Computed values

Q: What does r²SCAN+rVV10 give for Cl4LaRa (C2/c, #15)?
A: The unscreened plasma energy of free electrons is 1.75 eV, the least unscreened plasma energy over polarisations is 0.06 eV, the lowest plasmon is 1.23 eV, the interband onset is 1.56 eV, the width of clear window above plasmon is 0.33 eV and the sunlight absorbed by an opaque piece is 81 %.

Q: What does r²SCAN+rVV10 give for LaBr2F (P63/mmc)?
A: The mean Bader basin volume (La) is 19.4 Å³, the mean Bader basin volume (Br) is 37.4 Å³ and the mean Bader basin volume (F) is 12.0 Å³.

Task: estimate the r²SCAN+rVV10 result for C30H32N6NiO4P2S4 (P-1, #2).
Answer: field gradient Vzz (Ni) 1.11 ×10²¹ V/m², field gradient's asymmetry (Ni) 0.98, quadrupole coupling size (Ni) 4.35 MHz, highest NQR line (Ni) 2.50 MHz, field gradient Vzz (P) 4.74 ×10²¹ V/m² and field gradient's asymmetry (P) 0.51

Q: What does r2SCAN meta-GGA give for CuTaTi (P4/nmm, #129) (under an applied pressure of 3 GPa)?
A: The lowest optical phonon at the zone centre (negative if imaginary) is 103.7 cm⁻¹.